DFT results

r²SCAN+rVV10 run on AgInTeSe in R3m finished: mean on site force constant (Ag) = 71 N/m, mean on site force constant (In) = 91 N/m, mean on site force constant (Te) = 127 N/m, mean on site force constant (Se) = 78 N/m